Calculated properties

According to r²SCAN, Li₂N₅Ta₃ in C2/m has an electronic density of states at the Fermi level N(EF) of 0.15 per eV per atom.

At the r²SCAN level, HfIrPdTi in F4̄3m shows an electronic density of states at the Fermi level N(EF) of 0.88 per eV per atom.

At the r²SCAN level, Ca₂Sn₉Y in P4/mmm shows an electronic density of states at the Fermi level N(EF) of 0.38 per eV per atom.

According to r²SCAN, AuCu₂Pt in Pmmm has an electronic density of states at the Fermi level N(EF) of 0.29 per eV per atom.

At the r²SCAN level, YPdAl4 in Cmcm shows an electronic density of states at the Fermi level N(EF) of 0.31 per eV per atom.

At the r²SCAN level, FeRhPd2 in P4mm shows an electronic density of states at the Fermi level N(EF) of 0.60 per eV per atom.

At the r²SCAN level, Al₃Ca₂Pd₂ in C2/m shows an electronic density of states at the Fermi level N(EF) of 0.36 per eV per atom.

At the r²SCAN level, AlCa₈Mg₂ in Imm2 shows an electronic density of states at the Fermi level N(EF) of 0.86 per eV per atom.